Calculated properties

When Mg₂Sc₃VS₈ (R3̄m, no. 166) is calculated with DFT (r2SCAN), the hole mass (in the ab plane) is 7.7 m_e and the hole mass (along c) is 5.2 m_e.
We ran DFT (r2SCAN) on Au₁₄InAl (Amm2, no. 38) and found that its electrons per atom (filled shells, Al 3p) is 2.4 and its band centre from the Fermi level (filled shells, Al 3p) is -4.64 eV.
When glassy Zr19Nb8.5Al5.2O67.2 is calculated with DFT (r2SCAN) (remark: a learned potential made the glass), the static dielectric constant is 20.3.
When BaCu₂TiS₄ (I222, no. 23) (pressure: 3 GPa) is calculated with hybrid DFT (HSE06), the calculated smallest direct gap is 1.445 eV.
We ran DFT (r2SCAN) on B33 HfNi(010) (remark: on (010), with the saddle 0.43 eV below the gas) and found that its barrier to splitting gaseous NH3 in r2SCAN is 0.00 eV.
When Rb₃NaNp₂Se₆ (C2/m, no. 12) is calculated with r2SCAN+rVV10, the field gradient Vzz (Na) is 0.31 ×10²¹ V/m², the field gradient's asymmetry (Na) is 0.40, the quadrupole coupling size (Na) is 0.782 MHz and the highest NQR line (Na) is 0.401 MHz.
We ran DFT (r2SCAN) on ThB₁₂H₁₂ (Cc, no. 9) and found that its field gradient Vzz (Th) is 19.0 ×10²¹ V/m², its field gradient's asymmetry (Th) is 0.68, its quadrupole coupling size (Th) is 1431 MHz and its highest NQR line (Th) is 399 MHz.
When InP₃/GaAs (110) is calculated with DFT (r2SCAN), the interface energy is 0.78 J/m².
We ran DFT (r2SCAN) on Mo5CrGa2 (P-4m2) and found that its unscreened plasma energy of free electrons is 3.75 eV, its least unscreened plasma energy over polarisations is 3.58 eV, its lowest plasmon is 21.63 eV, its sunlight absorbed by an opaque piece is 38 %, its daylight through a 10 nm film is 13 % and its width of hyperbolic range is 0.00 eV.
When In3NAs2 (P3m1) is calculated with DFT (r2SCAN), the lattice constant a is 4.052 Å, the lattice constant c is 10.07 Å, the density is 5.894 g/cm³, the mean distance to the nearest neighbour is 2.405 Å, the shortest distance from In to its first shell of neighbours is 2.163 Å and the longest distance from In to its first shell of neighbours is 2.641 Å.
When K₂PbAs₂O₇ (R32, no. 155) is calculated with hybrid DFT (HSE06), the calculated least direct gap is 4.52 eV, the calculated band gap with spin-orbit coupling is 4.35 eV and the calculated least direct gap with spin-orbit coupling is 4.35 eV.
When Cu₂Ti₃O₈ (C2/m, no. 12) is calculated with DFT (r2SCAN), the energy above hull is 92 meV/atom, the cohesive energy is 5.88 eV/atom and the density is 4.70 g/cm³.